TiSi on Si(001), with segregated Bi was studied in r²SCAN, where its interface energy E_int equals 1.68 J/m^2. Within r²SCAN, a TiP/β-Ga₂O₃(100) Schottky contact is found to have an interface energy E_int of -0.56 J/m^2. Sn on GaP(001) was studied in r²SCAN, where its interface energy E_int equals 0.54 J/m^2. Within r²SCAN, a Ca₂In/Ge(001) Schottky contact is found to have an interface energy E_int of -0.50 J/m^2. a PdSi/Si(001) Schottky contact, with Sc segregated at the interface was studied in r²SCAN, where its interface energy E_int equals 0.65 J/m^2. Within r²SCAN, a La₃Sn₇/ZnO(101̄0) Schottky contact is found to have an interface energy E_int of -1.37 J/m^2. Within r²SCAN, a PdCu/Ge(001) Schottky contact is found to have an interface energy E_int of -0.36 J/m^2. Within r²SCAN, a Sc₃RuC₄/SiGe(001) Schottky contact is found to have an interface energy E_int of 0.12 J/m^2. Within r²SCAN, a Hf₂Ga/GaN(101̄0) Schottky contact is found to have an interface energy E_int of -0.66 J/m^2. Within r²SCAN, Pt3Ga on 3C-SiC(110) is found to have an interface energy E_int of 0.44 J/m^2. a Bi/BeTe(110) Schottky contact was studied in r²SCAN, where its interface energy E_int equals 0.64 J/m^2. an ErPt₃/GaN(0001) Schottky contact was studied in r²SCAN, where its interface energy E_int equals 0.98 J/m^2. Within r²SCAN, Ru2Si on α-Ga2O3(0001) is found to have an interface energy E_int of 1.43 J/m^2. Within r²SCAN, a CoSi₂/InGaAs₂(110) Schottky contact is found to have an interface energy E_int of 1.49 J/m^2. Within r²SCAN, a NbAu₂/AlN(101̄0) Schottky contact is found to have an interface energy E_int of 1.57 J/m^2. Within r²SCAN, a Lu₃Si₅/Si(111) Schottky contact, with As segregated at the interface is found to have an interface energy E_int of 0.25 J/m^2. a Pd₅B₂/diamond(110) Schottky contact was studied in r²SCAN, where its interface energy E_int equals 4.30 J/m^2. Within r²SCAN, a TaRh₃/6H-SiC(0001̄) Schottky contact is found to have an interface energy E_int of 0.88 J/m^2. Within r²SCAN, ScPd on GaN(000-1) is found to have an interface energy E_int of 0.35 J/m^2. a Ca₃Au/InGaP₂(001) Schottky contact was studied in r²SCAN, where its interface energy E_int equals -1.80 J/m^2. a Nb₃Pt/Ge(111) Schottky contact was studied in r²SCAN, where its interface energy E_int equals 0.35 J/m^2. Within r²SCAN, an AuGa₂/AlAs(001) Schottky contact is found to have an interface energy E_int of 0.67 J/m^2. a Ti₅Sn₃/Ga₂AsP(110) Schottky contact was studied in r²SCAN, where its interface energy E_int equals -0.03 J/m^2. a PdGe/CdTe(001) Schottky contact was studied in r²SCAN, where its interface energy E_int equals 0.60 J/m^2. Within r²SCAN, a VSi₂/CdTe(001) Schottky contact is found to have an interface energy E_int of 1.62 J/m^2. an Er/ZnS(110) Schottky contact was studied in r²SCAN, where its interface energy E_int equals -4.53 J/m^2. Within r²SCAN, a HfN/H-terminated diamond(001) Schottky contact is found to have an interface energy E_int of 1.66 J/m^2. an YAu/SiGe(001) Schottky contact was studied in r²SCAN, where its interface energy E_int equals 0.08 J/m^2. a ScCu/AlN(101̄0) Schottky contact was studied in r²SCAN, where its interface energy E_int equals 0.29 J/m^2. a HfZn₂/Si(111) Schottky contact was studied in r²SCAN, where its interface energy E_int equals 0.50 J/m^2. Within r²SCAN, a RhSn₂/InP(110) Schottky contact is found to have an interface energy E_int of 1.01 J/m^2. Within r²SCAN, a Ni₃Sn₄/diamond(001) Schottky contact is found to have an interface energy E_int of 3.98 J/m^2.